Calculated properties

triclinic C10H10O4 (P-1, no. 2) was studied in r2SCAN+rVV10, where its convex hull distance ΔE_hull equals 177 meV per atom, its atomisation energy per atom equals 5.04 eV per atom and its volumetric mass density equals 1.50 g/cm³.

Within r2SCAN, monoclinic O15 Pd4 Sr7 (Pc, no. 7) is found to have a convex hull distance ΔE_hull of 0.0 meV per atom, an atomisation energy per atom of 4.74 eV per atom and a volumetric mass density of 5.80 g/cm³.

Within r2SCAN+rVV10, trigonal Ca1 Cl6 Nd1 Rb1 (P-31c, no. 163) (remark: 4f levels left out) is found to have a convex hull distance ΔE_hull of 60 meV per atom and a volumetric mass density of 2.68 g/cm³.

Ra2CaAmO6 (P21/c) was studied in r2SCAN, where its convex hull distance ΔE_hull equals 0.0 meV per atom, its atomisation energy per atom equals 5.26 eV per atom, its volumetric mass density equals 8.31 g/cm³ and its E_form (SOC) equals -2.916 eV per atom.

monoclinic Ca1 F6 Nb1 (C2/m, no. 12) was studied in r2SCAN, where its convex hull distance ΔE_hull equals 28 meV per atom, its atomisation energy per atom equals 5.35 eV per atom and its volumetric mass density equals 2.72 g/cm³.

RbAg2TaBr8 (P-1) was studied in r2SCAN+rVV10, where its convex hull distance ΔE_hull equals 81 meV per atom, its atomisation energy per atom equals 3.23 eV per atom, its volumetric mass density equals 4.86 g/cm³ and its E_form (SOC) equals -0.950 eV per atom.

monoclinic Bi1 F5 Sn1 (C2/c, no. 15) was studied in r2SCAN, where its convex hull distance ΔE_hull equals 93 meV per atom, its atomisation energy per atom equals 3.85 eV per atom, its volumetric mass density equals 5.01 g/cm³ and its E_form (SOC) equals -2.340 eV per atom.

Within r2SCAN, Na2ZnGe2S6 (Cc) is found to have a convex hull distance ΔE_hull of 0.0 meV per atom, an atomisation energy per atom of 3.50 eV per atom and a volumetric mass density of 2.91 g/cm³. In experiments on it, the density is 2.947 g/cm³ (monoclinic, calculated from X-ray cell).